DFT results

crystal & space group & case & functional & remark & result \\
\hline
LaCu6Si2 & P4/mmm & - & DFT-r2SCAN & - & net magnetization 0.00 μB per atom \\
SrZnSi & P63/mmc & - & DFT-r2SCAN & - & bare Drude plasma energy 2.39 eV; minimum principal-axis bare plasma energy ħω_p,min 1.55 eV; ħω of the lowest plasmon 12.04 eV; solar energy absorption of an opaque layer 58 %; daylight transmittance of a 10 nm film 30 %; hyperbolic window width 0.00 eV \\
Zr4Mn6InGa & P-3m1 & - & DFT-r2SCAN & - & bulk modulus B$_{0}$ 85 GPa \\
V$_{6}$CrCo & No. 65 & - & DFT-r2SCAN & - & bulk modulus B$_{0}$ 199 GPa \\
La$_{6}$NiTe$_{2}$ & No. 189 & - & r2SCAN+rVV10 & - & bare plasma frequency ω$_{pl}$ 1.97 eV; RMS Fermi velocity 2.13 ×10⁵ m/s; product of resistivity and mean free path 29.7 ×10⁻¹⁶ Ω m²; minimum plasma frequency 1.61 eV; maximum plasma frequency 2.54 eV; ρλ along the most favorable axis 20.5 ×10⁻¹⁶ Ω m² \\
Rh$_{3}$IrZn & No. 12 & - & DFT-r2SCAN & - & bare plasma frequency ω$_{pl}$ 3.96 eV; RMS Fermi velocity 2.95 ×10⁵ m/s; product of resistivity and mean free path 10.5 ×10⁻¹⁶ Ω m²; minimum plasma frequency 2.58 eV; maximum plasma frequency 5.47 eV; ρλ along the most favorable axis 5.92 ×10⁻¹⁶ Ω m² \\
Sc$_{3}$Mg$_{2}$Hf$_{2}$ & No. 65 & - & DFT-r2SCAN & - & density of states at the Fermi energy including spin-orbit interaction 0.66 per eV per atom; E$_{coh}$ with spin-orbit coupling 3.88 eV per atom \\
Re$_{6}$RhPt & No. 187 & - & DFT-r2SCAN & - & average volume of rhenium atoms by Bader partitioning 14.2 Å³; average volume of rhodium atoms by Bader partitioning 14.7 Å³; average volume of platinum atoms by Bader partitioning 16.6 Å³ \\
(100)-oriented Cu$_{2}$ZnAl$_{2}$ surface & No. 59 & 4.1 Å film & DFT-r2SCAN & - & avg. NN distance r$_{NN}$ 2.444 Å; geometric slab thickness excluding atomic radii 2.263 Å; separation of the closest pair of atoms 2.433 Å \\
Ba6HfO8 & Fm-3m & - & DFT-r2SCAN & - & ΔH$_{f}$ -3.00 eV per atom \\
BiPtSe & No. 156 & - & DFT-r2SCAN & - & average volume per atom 23.6 Å³/atom \\
MgGeAs$_{2}$ (100) on top of CdSnP$_{2}$ (100), lattice match 2 & - & - & r2SCAN+rVV10 & not checked against measurements & VBO (MgGeAs$_{2}$ relative to CdSnP$_{2}$) -0.01 eV; CBO (MgGeAs$_{2}$ relative to CdSnP$_{2}$) 0.38 eV \\
Pd$_{2}$Au$_{2}$Zn & No. 139 & - & AM05 & - & ΔH$_{f}$ -0.34 eV per atom \\
TiCrCo & No. 38 & - & DFT-r2SCAN & - & bare plasma frequency ω$_{pl}$ 2.10 eV; RMS Fermi velocity 1.60 ×10⁵ m/s; product of resistivity and mean free path 19.7 ×10⁻¹⁶ Ω m²; minimum plasma frequency 1.95 eV; maximum plasma frequency 2.27 eV; ρλ along the most favorable axis 18.3 ×10⁻¹⁶ Ω m² \\
ordered Hg$_{0.5}$Zn$_{0.5}$Se & No. 33 & - & r2SCAN+rVV10 and r2SCAN & - & maximum thickness-shear electromechanical coupling coefficient k² 1.6 %; largest effective transverse piezoelectric coefficient of a clamped film 0.35 C/m²; energy harvesting figure of merit in the optimum orientation 0.9 GPa \\
Na$_{3}$MoF$_{6}$ & No. 14 & - & r2SCAN+U & - & net magnetization 0.30 μB per atom \\
C$_{34}$H$_{20}$CaO$_{8}$ & No. 2 & - & r2SCAN+rVV10 & - & electron effective mass in a direction tilted 7 degrees from the a axis 5.9 mₑ; electron m* at 24° relative to [1−1−1] 16 mₑ; electron m* at 7° relative to [01−1] 38 mₑ \\
AgV2Br6 & P-31m & - & DFT-HSE06 & - & computed smallest valence-to-conduction band separation at the same k-point 1.09 eV \\
FeB$_{4}$O$_{7}$ & No. 11 & - & r2SCAN+U & - & energy above the hull (EAH) 7 meV atom⁻¹; mass per unit volume 3.79 g/cm^3 \\
AsTe & No. 225 & - & PBEsol+SOC & - & DOS near E$_{F}$ (about ±0.2 eV) 0.504 states/eV per atom; average Fermi velocity 15.16 10⁵ m/s \\
amorphous La51Al34Zr15 oxide & - & - & r2SCAN+rVV10 & a learned potential made the glass & Cahill–Pohl κ$_{min}$ at 300 K 0.89 W/m-K; Cahill-Pohl minimum thermal conductivity at high temperature 0.99 W/m-K; longitudinal wave velocity 5.22 km s⁻¹; v$_{T}$ 2.65 km s⁻¹ \\
PdCrTiO6 & P42nm & - & DFT-r2SCAN & - & mass per unit volume 5.49 g/cm^3; formation energy with respect to competing phases 42 meV atom⁻¹; cohesive energy 5.19 eV per atom \\
Hf$_{2}$Mn$_{2}$Al & No. 127 & - & DFT-r2SCAN & - & average volume of hafnium atoms by Bader partitioning 16.0 Å³; average volume of manganese atoms by Bader partitioning 18.8 Å³; average volume of aluminum atoms by Bader partitioning 17.4 Å³ \\
YGe/AlGaN$_{2}$ (000-1) interface & - & - & r2SCAN with HSE06 band edges & this method failed its lab check & electron Schottky barrier 1.61 eV; hole Schottky barrier 2.57 eV \\
CaPdZn$_{2}$Ga & No. 44 & - & DFT-r2SCAN & - & average volume per atom 18.8 Å³/atom \\
Bi2Te3 & Fmm2 & - & r2SCAN+SOC & The undoped crystal's own electrons and holes change the coefficient by 10 μV/K or more up to 10¹⁹ per cm³ at 300 K, up to 10²⁰ at 600 K and up to 10²⁰ at 900 K, and the second set's often at heavier doping and lower temperature too. Those values, of which some even have their sign reversed, hang on the gap, and on giving electrons and holes the same relaxation time. r2SCAN usually makes a gap too narrow. HSE06 gives these bands a gap of 0.17 eV & relaxation-time-normalized electrical conductivity of the undoped crystal parallel to the a axis at 300 K 0.29 ×10¹⁸ per Ω m s; relaxation-time-normalized electrical conductivity of the undoped crystal parallel to the a axis at 600 K 2.7 ×10¹⁸ per Ω m s; relaxation-time-normalized electrical conductivity of the undoped crystal parallel to the a axis at 900 K 6.7 ×10¹⁸ per Ω m s; σ$_{b}$/τ (undoped, 300 K) 0.042 ×10¹⁸ per Ω m s; σ$_{b}$/τ (undoped, 600 K) 0.50 ×10¹⁸ per Ω m s; σ$_{b}$/τ (undoped, 900 K) 1.5 ×10¹⁸ per Ω m s \\
Ti$_{2}$Pd$_{2}$GaBi & No. 122 & - & r2SCAN shifted to the HSE06 gap & - & computed offset of the absorption onset above the band gap 0.40 eV; direct absorption edge (α = 10 μm⁻¹) 1.38 eV; 589 nm absorption coefficient due to k-conserving transitions 72 per μm; ideal solar cell efficiency η (thickness L = 0.5 μm, direct absorption) 16.6 % \\
Nb$_{2}$Ir$_{2}$GaSb & No. 122 & antimony-site tellurium (TeSb) & r2SCAN with HSE06 band edges & further charges may be stable & donor level (+/0) above E$_{v}$ 0.97 eV; donor ionization energy (+/0) 0.01 eV \\
Hf5Ti2B2 & Pmmn & - & DFT-r2SCAN & - & ΔH$_{f}$ -0.37 eV per atom \\
Ta$_{3}$Ru$_{2}$ & No. 123 & - & DFT-r2SCAN & - & real part of the dielectric function at 633 nm 2.4; imaginary dielectric function ε$_{2}$(633 nm) 20 \\
Nb$_{6}$V$_{3}$O$_{11}$ & No. 164 & - & DFT-r2SCAN & - & computed smallest valence-to-conduction band separation at the same k-point 0.69 eV \\
NiGaBO$_{4}$ & No. 63 & - & r2SCAN+U shifted to the HSE06 gap & - & direct absorption edge (α = 1 μm⁻¹) 5.31 eV; computed offset of the absorption onset above the band gap 0.72 eV; direct absorption edge (α = 10 μm⁻¹) 5.62 eV; 589 nm absorption coefficient due to k-conserving transitions 0.00 per μm; ideal solar cell efficiency η (thickness L = 0.5 μm, direct absorption) 0.0 % \\